DFT-r2SCAN gives Ca6Ag2Al (Immm) a Drude plasma frequency of 2.40 eV, a root mean square (RMS) electron velocity on the Fermi surface of 3.15 ×10⁵ m/s, a ρ$_{0λ}$ product of 30.4 ×10⁻¹⁶ Ω m², a minimum plasma energy ħω_p of 1.68 eV, a maximum plasma frequency of 3.15 eV and a ρλ along the most favorable axis of 19.7 ×10⁻¹⁶ Ω m².
DFT-r2SCAN gives Pd5SnSb (P4/mmm) a Drude plasma frequency of 4.40 eV, a root mean square (RMS) electron velocity on the Fermi surface of 5.84 ×10⁵ m/s, a ρ$_{0λ}$ product of 15.8 ×10⁻¹⁶ Ω m², a minimum plasma energy ħω_p of 4.17 eV, a maximum plasma frequency of 4.83 eV and a ρλ along the most favorable axis of 14.0 ×10⁻¹⁶ Ω m².
DFT-r2SCAN gives Y$_{2}$GaP (Cmcm) a Drude plasma frequency of 2.93 eV, a root mean square (RMS) electron velocity on the Fermi surface of 4.28 ×10⁵ m/s, a ρ$_{0λ}$ product of 26.9 ×10⁻¹⁶ Ω m², a minimum plasma energy ħω_p of 1.12 eV, a maximum plasma frequency of 3.58 eV and a ρλ along the most favorable axis of 18.4 ×10⁻¹⁶ Ω m².
DFT-r2SCAN gives La$_{2}$Pt$_{4}$Al$_{3}$Sn (P-4m2) a Drude plasma frequency of 4.36 eV, a root mean square (RMS) electron velocity on the Fermi surface of 5.29 ×10⁵ m/s, a ρ$_{0λ}$ product of 14.3 ×10⁻¹⁶ Ω m², a minimum plasma energy ħω_p of 2.75 eV, a maximum plasma frequency of 4.98 eV and a ρλ along the most favorable axis of 11.1 ×10⁻¹⁶ Ω m².
DFT-r2SCAN predicts that Y$_{2}$Co$_{2}$In (C2/c) has a Drude plasma frequency of 2.12 eV, a root mean square (RMS) electron velocity on the Fermi surface of 2.10 ×10⁵ m/s, a ρ$_{0λ}$ product of 25.2 ×10⁻¹⁶ Ω m², a minimum plasma energy ħω_p of 2.03 eV, a maximum plasma frequency of 2.26 eV and a ρλ along the most favorable axis of 23.2 ×10⁻¹⁶ Ω m².
DFT-r2SCAN predicts that CrRh (Pmma) has a Drude plasma frequency of 4.07 eV, a root mean square (RMS) electron velocity on the Fermi surface of 3.14 ×10⁵ m/s, a ρ$_{0λ}$ product of 10.5 ×10⁻¹⁶ Ω m², a minimum plasma energy ħω_p of 3.24 eV, a maximum plasma frequency of 4.58 eV and a ρλ along the most favorable axis of 8.80 ×10⁻¹⁶ Ω m².
DFT-r2SCAN predicts that MnRh4Zn5 (C2/m) has a Drude plasma frequency of 3.66 eV, a root mean square (RMS) electron velocity on the Fermi surface of 5.73 ×10⁵ m/s, a ρ$_{0λ}$ product of 22.0 ×10⁻¹⁶ Ω m², a minimum plasma energy ħω_p of 3.31 eV, a maximum plasma frequency of 4.06 eV and a ρλ along the most favorable axis of 18.6 ×10⁻¹⁶ Ω m².
DFT-r2SCAN predicts that ZrTi$_{2}$Ni$_{2}$Pd$_{2}$As$_{4}$ (Pm) has a Drude plasma frequency of 1.25 eV, a root mean square (RMS) electron velocity on the Fermi surface of 2.33 ×10⁵ m/s, a ρ$_{0λ}$ product of 79.1 ×10⁻¹⁶ Ω m², a minimum plasma energy ħω_p of 1.16 eV, a maximum plasma frequency of 1.39 eV and a ρλ along the most favorable axis of 63.4 ×10⁻¹⁶ Ω m².
DFT-r2SCAN gives Ba$_{4}$Sr$_{3}$Au (P4/mmm) a Drude plasma frequency of 2.12 eV, a root mean square (RMS) electron velocity on the Fermi surface of 3.48 ×10⁵ m/s, a ρ$_{0λ}$ product of 42.8 ×10⁻¹⁶ Ω m², a minimum plasma energy ħω_p of 0.94 eV, a maximum plasma frequency of 2.50 eV and a ρλ along the most favorable axis of 31.0 ×10⁻¹⁶ Ω m².
DFT-r2SCAN gives Fe4Si (I4/m) a Drude plasma frequency of 5.90 eV, a root mean square (RMS) electron velocity on the Fermi surface of 5.95 ×10⁵ m/s, a ρ$_{0λ}$ product of 10.3 ×10⁻¹⁶ Ω m², a minimum plasma energy ħω_p of 5.87 eV, a maximum plasma frequency of 5.97 eV and a ρλ along the most favorable axis of 9.83 ×10⁻¹⁶ Ω m².
r²SCAN+rVV10 gives TaNi$_{2}$TeSe (Pnma) a Drude plasma frequency of 2.81 eV, a root mean square (RMS) electron velocity on the Fermi surface of 3.22 ×10⁵ m/s, a ρ$_{0λ}$ product of 21.7 ×10⁻¹⁶ Ω m², a minimum plasma energy ħω_p of 0.57 eV, a maximum plasma frequency of 3.46 eV and a ρλ along the most favorable axis of 14.3 ×10⁻¹⁶ Ω m².
DFT-r2SCAN gives LaPtIn$_{2}$ (Cmcm) a Drude plasma frequency of 4.54 eV, a root mean square (RMS) electron velocity on the Fermi surface of 5.99 ×10⁵ m/s, a ρ$_{0λ}$ product of 14.9 ×10⁻¹⁶ Ω m², a minimum plasma energy ħω_p of 2.76 eV, a maximum plasma frequency of 5.73 eV and a ρλ along the most favorable axis of 9.56 ×10⁻¹⁶ Ω m².